When Nb2MoTe4Se2 (space group R3m) is calculated with r²SCAN+rVV10, the heat of formation is -0.54 eV atom⁻¹.

When TaCdTl₂S₂ (space group No. 160) is calculated with r²SCAN+rVV10, the heat of formation is -0.63 eV atom⁻¹.

Experimentally, Pt3Zr (P63/mmc) has a formation enthalpy of -552 kJ/mol (298 K). When L12 Pt₃Zr (space group No. 221) is calculated with DFT (LDA), the heat of formation is -1.07 eV atom⁻¹.

We ran DFT-r2SCAN on Nb₄MgO₁₀ (space group No. 1) and found that its heat of formation is -2.85 eV atom⁻¹.

We ran TPSS on BiIn₆Sb₂Te₂Se (space group No. 12) (remark: doubtful: it includes the strain energy of another functional's geometry) and found that its heat of formation is -0.17 eV atom⁻¹.

We ran DFT-r2SCAN on Ta₂GeB (space group No. 194) and found that its heat of formation is -0.55 eV atom⁻¹.

When Cs4CdZnSn2 (space group C2/m) is calculated with SG4, the heat of formation is -0.15 eV atom⁻¹.

We ran r²SCAN+rVV10 on LiKCsBr₃ (space group No. 63) and found that its heat of formation is -1.90 eV atom⁻¹.

We ran SCAN+rVV10 on CsRb2InBr4 (space group P2/m) and found that its heat of formation is -1.78 eV atom⁻¹.

We ran r²SCAN+rVV10 on Mo₄Ga₃Se₁₀S (space group No. 143) and found that its heat of formation is -0.74 eV atom⁻¹.

We ran DFT-r2SCAN on Y₅B₂ (space group No. 164) and found that its heat of formation is 0.01 eV atom⁻¹.

When In₂Pd₂HfScLi₂ (space group No. 115) is calculated with DFT-r2SCAN, the heat of formation is -0.63 eV atom⁻¹.

We ran rSCAN on Be2SeS (space group P-4m2) and found that its heat of formation is -1.09 eV atom⁻¹.

We ran DFT-r2SCAN on NbWMn6 (space group P4/mmm) and found that its heat of formation is 0.12 eV atom⁻¹.

We ran DFT-r2SCAN on Bi4V2O11 (space group P1) and found that its heat of formation is -1.89 eV atom⁻¹.

We ran DFT-r2SCAN on FePt2 (space group I4/mmm) and found that its heat of formation is -0.31 eV atom⁻¹.